formula & space group & case & method & result \\
\hline
CrNb$_{2}$Se$_{4}$ & P-3m1 & - & r²SCAN+rVV10 & maximum on-site magnetic moment 3.48 μ_B; volume magnetization μ$_{0M}$ 0.00 T; abs(P(E$_{F}$)) 0.00 %; magnetic energy difference ΔE = E$_{other}$ − E$_{FM}$ (lowest-energy other order) -90 meV per magnetic atom \\
La$_{4}$MgCo (110) & F-43m & 2 La (out of 5 La) termination above Co, 3 La (out of 5 La) and Mg & r2SCAN & γ$_{surf}$ 0.86 J/m2 \\
InBPSb & P2$_{1}$/m & - & PET-OMat-S (machine-learned potential) & minimum optical phonon frequency ω$_{min}$ at the Γ point (imaginary modes negative) -137.4 cm-1 \\
Ti$_{2}$CrGa & P4/mmm & - & r2SCAN & titanium 3d density of states at the Fermi energy per eV per titanium atom 0.40; chromium 3d density of states at the Fermi energy per eV per chromium atom 0.57; gallium 4s density of states at the Fermi energy per eV per gallium atom 0.008; gallium 4p density of states at the Fermi energy per eV per gallium atom 0.12 \\
In$_{5}$Al$_{2}$As$_{4}$Sb$_{3}$ & Cm & Zn substitutional on Al (ZnAl) (next to 3 As and 1 Sb), 1 of 6 replaced & PBEsol & substitutional energy 0.47 eV \\
AgZn2AlS4 & I-42m & at 600 K & r2SCAN & 50% thermal conductivity accumulation frequency 31 cm-1; 90% thermal conductivity accumulation frequency 111 cm-1 \\
SrScAg$_{2}$ & P4/mmm & - & PET-OMAD-S (machine-learned potential) & cell volume per atom 23.3 Å^3/atom \\
Al$_{4}$SbAs$_{3}$ & P-43m & antisite Sb on the As sublattice (SbAs), at the defect's most favorable μ limit & r²SCAN+rVV10 with HSE06 band edges & defect formation energy at the valence band maximum (q = +1) 0.54 eV; defect formation energy at the valence band maximum (q = 0) 0.07 eV \\